r2SCAN+rVV10 run on La5Ag2N2 in Ima2 finished: ΔE_hull = 70 meV/atom, cohesion energy = 4.89 eV atom⁻¹, electronic DOS g(E_F) = 0.73 per eV per atom, band-structure Sommerfeld coefficient γ_band = 15.48 mJ/(mol K²), ρ_calc = 6.39 g/cc
r2SCAN run on YPd2Ge2 in I4/mmm, tetragonal finished: ΔE_hull = 0.0 meV/atom, cohesion energy = 4.85 eV atom⁻¹, electronic DOS g(E_F) = 0.47 per eV per atom, band-structure Sommerfeld coefficient γ_band = 5.50 mJ/(mol K²), ρ_calc = 8.16 g/cc
r2SCAN run on Zr2TiNi2Pd2As4 in Pm finished: ΔE_hull = 26 meV/atom, cohesion energy = 4.94 eV atom⁻¹, electronic DOS g(E_F) = 0.12 per eV per atom, band-structure Sommerfeld coefficient γ_band = 3.2 mJ/(mol K²), ρ_calc = 7.78 g/cc
r2SCAN run on Y2FePt4Si3 in P-4m2, tetragonal finished: ΔE_hull = 12 meV/atom, cohesion energy = 6.03 eV atom⁻¹, electronic DOS g(E_F) = 0.34 per eV per atom, band-structure Sommerfeld coefficient γ_band = 8.1 mJ/(mol K²), ρ_calc = 10.59 g/cc, SOC-corrected formation energy = -1.060 eV atom⁻¹
r2SCAN run on Ag4Au3In2 in C2/m, monoclinic finished: ΔE_hull = 27 meV/atom, cohesion energy = 3.08 eV atom⁻¹, electronic DOS g(E_F) = 0.26 per eV per atom, band-structure Sommerfeld coefficient γ_band = 5.58 mJ/(mol K²), ρ_calc = 12.66 g/cc, SOC-corrected formation energy = -0.126 eV atom⁻¹
r2SCAN run on IrCuZn2 in Cmmm finished: ΔE_hull = 0.0 meV/atom, cohesion energy = 3.72 eV atom⁻¹, electronic DOS g(E_F) = 0.24 per eV per atom, band-structure Sommerfeld coefficient γ_band = 2.28 mJ/(mol K²), ρ_calc = 12.22 g/cc, SOC-corrected formation energy = -0.216 eV atom⁻¹
r2SCAN run on LaY2In in P4/mmm, tetragonal finished: ΔE_hull = 47 meV/atom, cohesion energy = 3.97 eV atom⁻¹, electronic DOS g(E_F) = 0.64 per eV per atom, band-structure Sommerfeld coefficient γ_band = 6.00 mJ/(mol K²), ρ_calc = 5.74 g/cc
r2SCAN run on Ni2MnTe3 in C2/m finished: ΔE_hull = 64 meV/atom, cohesion energy = 3.49 eV atom⁻¹, electronic DOS g(E_F) = 0.66 per eV per atom, band-structure Sommerfeld coefficient γ_band = 9.30 mJ/(mol K²), ρ_calc = 6.89 g/cc, SOC-corrected formation energy = -0.262 eV atom⁻¹
r2SCAN run on YScPtCu in Amm2, orthorhombic finished: ΔE_hull = 55 meV/atom, cohesion energy = 5.21 eV atom⁻¹, electronic DOS g(E_F) = 0.64 per eV per atom, band-structure Sommerfeld coefficient γ_band = 6.08 mJ/(mol K²), ρ_calc = 8.13 g/cc, SOC-corrected formation energy = -0.775 eV atom⁻¹
r2SCAN run on HoPtAs in P63/mmc, hexagonal (remark: 4f levels left out) finished: ΔE_hull = 0.0 meV/atom, electronic DOS g(E_F) = 0.21 per eV per atom, band-structure Sommerfeld coefficient γ_band = 1.50 mJ/(mol K²), ρ_calc = 12.16 g/cc, SOC-corrected formation energy = -1.358 eV atom⁻¹
r2SCAN run on TiNi4P2 in P42/mnm finished: ΔE_hull = 15 meV/atom, cohesion energy = 5.02 eV atom⁻¹, electronic DOS g(E_F) = 0.73 per eV per atom, band-structure Sommerfeld coefficient γ_band = 12.04 mJ/(mol K²), ρ_calc = 7.09 g/cc
r2SCAN run on HfRh7As2 in I4/mmm, tetragonal finished: ΔE_hull = 15 meV/atom, cohesion energy = 5.63 eV atom⁻¹, electronic DOS g(E_F) = 0.65 per eV per atom, band-structure Sommerfeld coefficient γ_band = 15.4 mJ/(mol K²), ρ_calc = 11.4 g/cc, SOC-corrected formation energy = -0.609 eV atom⁻¹